PBE+U run on CaCuCrF6 [P-31c] finished: cell volume (18 atoms) = 249.8 Å³, volume per atom = 13.88 Å³
r2SCANh run on KInSe2 [I-42d] finished: cell volume = 521.4 Å³, number of formula units Z = 4
PET-OMat-S (machine-learned potential) run on NaGeAs [P3m1] finished: cell volume = 73.49 Å³, number of atoms in the cell = 3
r2SCAN run on VNi2Si2 [P4/mbm] finished: cell volume (Z = 2) = 114.9 Å³, volume per atom = 11.49 Å³
r2SCAN run on CaScTaIr2 [I-4m2] finished: cell volume = 209.1 Å³, number of formula units Z = 2
HISS run on Sr2ZnCd3Pb2Si2 [C2] finished: cell volume = 508.1 Å³, number of formula units Z = 2, volume per atom = 25.41 Å³
r2SCAN+rVV10 run on Cu5Ti2I13 [P1] finished: cell volume = 615.6 Å³, number of formula units Z = 1
r2SCAN run on Ba2SrSi6 [R-3] finished: cell volume (hexagonal axes, 27 atoms) = 672.0 Å³, volume per atom = 24.89 Å³
LDA run on In4P2AsSb [Pmm2] finished: cell volume = 221.1 Å³, number of formula units Z = 1
r2SCAN+rVV10 run on Sb4Se5S [R-3m] finished: cell volume (hexagonal axes) = 800.1 Å³, number of formula units Z = 3
PBEsol run on TaGe2 [P6_222] finished: cell volume = 142.3 Å³, number of atoms in the cell = 9
r2SCAN+rVV10 run on Sr2PdO3 [Immm] finished: cell volume (Z = 2) = 178.7 Å³, volume per atom = 14.89 Å³
r2SCAN+U run on Li3Co5O8 [R-3m] finished: cell volume (hexagonal axes, 48 atoms) = 410.9 Å³
PET-OMAD-S (machine-learned potential) run on K3NaAu2As2 [Pm] finished: cell volume = 217.5 Å³, number of atoms in the cell = 8
r2SCAN run on Sr5Mg4Al [P4/mmm] finished: cell volume = 355.7 Å³, number of formula units Z = 1
HSE06 run on NaLiSrSe2 [P3m1] finished: cell volume (5 atoms) = 128.9 Å³
PBEsol run on RbRhSe2 [R3m] finished: cell volume (hexagonal axes) = 282.2 Å³, number of formula units Z = 3
r2SCAN+U run on Na4CoCr3O8 [C2/m] finished: cell volume (32 atoms) = 319.4 Å³, volume per atom = 9.980 Å³
MACE-MPA-0 (machine-learned potential) run on CaAl2ZrO6 [R32] finished: cell volume (hexagonal axes, 30 atoms) = 303.5 Å³, volume per atom = 10.12 Å³
PBEsol run on LuScO3 [P2_1/m] finished: cell volume (Z = 2) = 118.0 Å³
EAM (force field) run on W3Mo4 [C2/m] finished: cell volume = 221.6 Å³, number of formula units Z = 2
N12 run on Ti6InBi [Pm-3] finished: cell volume (8 atoms) = 142.0 Å³
r2SCAN+rVV10 run on Li2Pt(OH)6 [C2] finished: cell volume = 221.4 Å³, number of formula units Z = 2
r2SCAN+rVV10 run on Ca2W3O8 [Cm] finished: cell volume (Z = 2) = 323.4 Å³